We ran HSE06 on hexagonal Ti₂Al (P6₃/mmc, No. 194) and found that its cell volume V (Z = 2) is 97.91 Å³.
When PdAu2In6 (C2/c) is calculated with PET-OMat-S (machine-learned potential), the unit-cell volume (Z = 4) is 864.1 Å³.
When BaPbSn2O6 (P4/mmm) is calculated with r²SCAN, the cell volume is 138.7 Å³, the number of atoms in the cell is 10 and the volume per atom is 13.87 Å³.
We ran GGA-PBEsol on monoclinic BaZrSn₂O₇ (C2, No. 5) and found that its volume of the conventional unit cell is 351.2 Å³ and its number of atoms in the cell is 22.
We ran GGA-PBEsol on tetragonal Cu₂ZnBr₄ (I4̄2m, No. 121) and found that its volume of the conventional unit cell (14 atoms) is 342.1 Å³.
We ran SevenNet-0 (machine-learned potential) on trigonal CoRhNiAl₃ (P3m1, No. 156) and found that its conventional cell volume is 74.93 Å³ and its number of atoms in the cell is 6.
We ran GGA-PBE on rhombohedral Mg₂SbBr (R3̄m, No. 166) and found that its unit cell volume (hexagonal axes) is 326.1 Å³ and its number of formula units Z is 3.
When orthorhombic NiCu₂ (Immm, No. 71) is calculated with GGA-PBEsol, the unit cell volume is 65.75 Å³ and the number of atoms in the cell is 6.
When orthorhombic RbBaInTe₃ (Cmcm, No. 63) is calculated with r2SCAN+rVV10, the unit cell volume (Z = 4) is 996.0 Å³.
We ran GGA-PBEsol on hexagonal ZrWCrC (P6̄m2, No. 187) and found that its conventional cell volume is 107.0 Å³ and its number of formula units Z is 2.
When BaSnSe2F (P4/nmm) is calculated with r2SCAN+rVV10, the unit cell volume (Z = 2) is 251.5 Å³ and the volume per atom is 25.15 Å³.
We ran SCAN on tetragonal CdZnTe₂ (P4̄m2, No. 115) and found that its cell volume is 125.6 Å³, its number of formula units Z is 1 and its volume per atom is 31.41 Å³.
When trigonal GeTe₂ (P3₁21, No. 152) is calculated with GGA-PBEsol, the conventional cell volume is 280.7 Å³ and the number of formula units Z is 3.
When trigonal DyTm₂N₃ (P3̄m1, No. 164) is calculated with r²SCAN, the unit cell volume is 83.88 Å³ and the number of atoms in the cell is 6.
When tetragonal BaCuSeF (P4/nmm, No. 129) is calculated with revPBE, the cell volume V is 172.7 Å³, the number of atoms in the cell is 8 and the volume per atom is 21.59 Å³.
We ran SevenNet-0 (machine-learned potential) on tetragonal Li₃PO₄ (I4̄2m, No. 121) and found that its cell volume V is 161.0 Å³ and its number of atoms in the cell is 16.
We ran PET-OMat-S (machine-learned potential) on hexagonal AgCl (P6₃mc, No. 186) and found that its unit cell volume (Z = 2) is 110.6 Å³.
When Li3AlGa2O6 (P-31m) is calculated with GGA-PBEsol, the unit cell volume (Z = 1) is 105.5 Å³.
When tetragonal MgAg₂GeS₄ (I4̄, No. 82) is calculated with PET-OMAD-S (machine-learned potential), the cell volume is 348.2 Å³, the number of formula units Z is 2 and the volume per atom is 21.76 Å³.
We ran HSE12s on Mg4SnC2Sb (P-6m2) and found that its cell volume V (Z = 1) is 144.1 Å³ and its volume per atom is 18.02 Å³.
When tetragonal TmMn₂B₂C (I4/mmm, No. 139) is calculated with SevenNet-l3i5 (machine-learned potential) (remark: doubtful: it relaxed to a cell whose proportions differ from the given one's by over 8%), the unit cell volume is 131.8 Å³ and the number of atoms in the cell is 12.
When orthorhombic Sr₃V₂MoGe₃ (Pmma, No. 51) is calculated with r²SCAN, the unit cell volume is 1701 Å³ and the number of formula units Z is 8.
We ran HISS on monoclinic Fr₃YLu₂S₆ (C2/m, No. 12) and found that its unit cell volume (Z = 2) is 692.2 Å³ and its volume per atom is 28.84 Å³.
When rhombohedral KTaO₃ (R3̄, No. 148) is calculated with GGA-PBEsol, the volume of the unit cell (hexagonal axes, Z = 6) is 454.2 Å³.
When cubic ScZr₃O (Pm3̄m, No. 221) is calculated with HSE06, the unit-cell volume (Z = 1) is 93.78 Å³ and the volume per atom is 18.76 Å³.
We ran LDA on cubic Sc₆AlGaO (F4̄3m, No. 216) and found that its unit-cell volume (36 atoms) is 635.0 Å³.
When cubic MoO₃ is calculated with GGA-PBE, the cell volume (Z = 1) is 56.07 Å³ and the volume per atom is 14.02 Å³.
When orthorhombic W₃VS₈ (Pmm2, No. 25) is calculated with GFN1-xTB (tight binding), the volume of the unit cell (12 atoms) is 198.2 Å³.
We ran r2SCAN+D3(BJ) on orthorhombic NbMoWReS₈ (Pmm2, No. 25) and found that its unit cell volume (12 atoms) is 215.3 Å³.
When monoclinic HfTaS₂Se₂ (P2/m, No. 10) is calculated with HSE06+D3(BJ), the volume of the unit cell (Z = 1) is 123.4 Å³.
When monoclinic AcAlTe₂ (P2₁/m, No. 11) is calculated with r2SCAN+SOC, the unit cell volume is 254.1 Å³ and the number of atoms in the cell is 8.
We ran GFN1-xTB (tight binding) on rhombohedral Pb₂SeTe (R3̄m, No. 166) and found that its cell volume V (hexagonal axes) is 334.9 Å³ and its number of formula units Z is 3.